Zn3P2S8 [P-4n2, no. 118], at 300 K; DFT-r2SCAN; median phonon mean free path for heat conduction: 86 nm; thermal-conductivity-weighted median phonon group velocity: 2.7 km/s; median relaxation time τ of the heat carriers: 26 ps
amorphous As38Se33Ge29; r2SCAN+rVV10 (remark: a learned potential made the glass; this method failed its lab check; its conductivities tend to be low); k_AF (T = 100 K): 0.168 W/m·K; k_AF (T = 150 K): 0.180 W/m·K; k_AF (T = 200 K): 0.186 W/m·K; k_AF (T = 250 K): 0.189 W/m·K; k_AF (T = 400 K): 0.192 W/m·K; k_AF (T = 500 K): 0.192 W/m·K
La3IrAl3Ge2 [P-62m, no. 189]; DFT-r2SCAN; Fermi-level density of states g(E_F) in the presence of SOC: 0.27 per eV per atom
Ta2MoO6 [P-31m, no. 162]; r2SCAN+U; ΔE to next VB (same spin): 2.03 eV